Simulation summary

Q: What does r²SCAN give for Al3BC (#194)?
A: The cell volume is 123.1 Å³ and the number of atoms in the cell is 10.